Simulation summary

Calculations on wurtzite ZnTe in P63mc with PET-OMat-S (machine-learned potential) yield a volume of the conventional unit cell of 118.3 Å³ and a number of formula units Z of 2.
With r2SCAN+rVV10, we obtain for PaAsTe in P4/nmm a unit cell volume of 153.5 Å³ and a number of atoms in the cell of 6.
With mBEEF, we obtain for SrZrF6 in Fm-3m a volume of the unit cell (32 atoms) of 700.4 Å³ and a volume per atom of 21.89 Å³.
With HSE06+D3, we obtain for RbLi2Bi in Pmmn a unit cell volume (Z = 2) of 223.5 Å³ and a volume per atom of 27.94 Å³.
Calculations on boron nitride in F-43m with PBE yield a unit cell volume of 47.49 Å³ and a number of formula units Z of 4.
With PBE, we obtain for CeCrTaO6 in P-1 a cell volume of 237.4 Å³ and a number of atoms in the cell of 18.
Calculations on C8H8BrNO2 in P21 with PET-OMat-S+D3(BJ) (machine-learned potential) yield a cell volume of 414.6 Å³ and a number of atoms in the cell of 40.
With r2SCAN, we obtain for Sr2ZnAl in Amm2 a unit cell volume (Z = 2) of 259.4 Å³ and a volume per atom of 32.42 Å³.
Calculations on orthorhombic antimony triselenide with r2SCAN yield a cell volume V of 586.6 Å³, a number of atoms in the cell of 20 and a volume per atom of 29.33 Å³.
With r2SCAN, we obtain for Cs3Ga2(AsO4)3 in Cm a unit-cell volume (Z = 4) of 1518 Å³ and a volume per atom of 18.97 Å³.
Calculations on Mg4PdAl in I422 with LDA yield a unit-cell volume (Z = 2) of 225.7 Å³ and a volume per atom of 18.81 Å³.
With PBEsol, we obtain for CaAuBi in P4/nmm a unit cell volume of 158.4 Å³ and a number of atoms in the cell of 6.
Calculations on Sr2CaGa3Si3H3 in R3 with PBEsol yield a cell volume V (hexagonal axes) of 631.4 Å³, a number of formula units Z of 3 and a volume per atom of 17.54 Å³.
With TPSS, we obtain for perovskite KMgF3 in Pm-3m a unit cell volume (Z = 1) of 65.03 Å³.
Calculations on MgCd2Te3 in P63mc with PBE yield a unit cell volume (Z = 2) of 428.2 Å³.
Calculations on SrLaAgIn in F-43m with r2SCAN yield a volume of the conventional unit cell of 486.9 Å³ and a number of formula units Z of 4.
Calculations on Mg3SSe2 in Immm with r2SCAN yield a unit cell volume (Z = 2) of 233.1 Å³.
With PBE, we obtain for BaCa2NSb in P4/mmm a volume of the conventional unit cell (Z = 1) of 135.3 Å³ and a volume per atom of 27.05 Å³.
With MS0, we obtain for CoRh2Pt in I-4m2 a cell volume V (8 atoms) of 106.0 Å³.
With PET-OMat-S (machine-learned potential), we obtain for K2ZnO2 in I4/mmm a cell volume (Z = 2) of 211.4 Å³.
With optB86b-vdW, we obtain for AsTeSe2 in P1 a volume of the unit cell (Z = 2) of 236.8 Å³.
With PBEsol+D3, we obtain for Ca3NBi in P63/mmc a cell volume V of 237.1 Å³ and a number of atoms in the cell of 10.
Calculations on BaSr2Ge3O9 in P4/mmm with PBEsol yield a unit cell volume (Z = 1) of 170.1 Å³ and a volume per atom of 11.34 Å³.
With PET-MAD-S 1.6 (machine-learned potential), we obtain for ZnHgS2 in Pmn21 a unit cell volume of 180.7 Å³ and a number of formula units Z of 2.